Calculated properties

## NiRhCu8 (space group P2/m)
PBEsol results
volume of the unit cell: 114.8 Å³
number of atoms in the cell: 10
volume per atom: 11.48 Å³

## MgIn2S4 (space group Fd-3m)
r2SCAN results
unit cell volume (Z = 8): 1260 Å³

## HfN (hafnium nitride) (space group P6_3/mmc)
PBEsol results
remark: doubtful: two programs disagree under PBEsol
cell volume V (Z = 2): 45.34 Å³

## CeRuAsO (space group P4/nmm)
r2SCAN results
unit cell volume: 137.3 Å³
number of atoms in the cell: 8

## Zn4HgO5 (space group I4/m)
AM05 results
unit cell volume: 215.1 Å³
number of formula units Z: 2
volume per atom: 10.76 Å³

## TiNiSb (space group P6_3mc)
r2SCAN+rVV10 results
unit-cell volume (6 atoms): 98.60 Å³
volume per atom: 16.43 Å³

## K2BaPtSe5 (space group P2_1/m)
r2SCAN+rVV10 results
cell volume V (18 atoms): 509.8 Å³
volume per atom: 28.32 Å³

## Cs2RbScF6 (space group Fm-3m)
PBEsol results
volume of the conventional unit cell (Z = 4): 811.5 Å³
volume per atom: 20.29 Å³

## MnAl2HfO6 (space group R3)
HSE06 results
remark: not the ground state
cell volume (hexagonal axes, 30 atoms): 297.1 Å³

## BaAg3Te3 (space group P63/m)
r2SCAN results
conventional cell volume (Z = 2): 481.6 Å³

## Ba2LuSi2O2Se4F3 (space group P4/mmm)
r2SCAN results
cell volume V (28 atoms): 697.8 Å³
volume per atom: 24.92 Å³

## PdZnAl4 (space group R-3m)
PBEsol results
cell volume (hexagonal axes, Z = 3): 308.5 Å³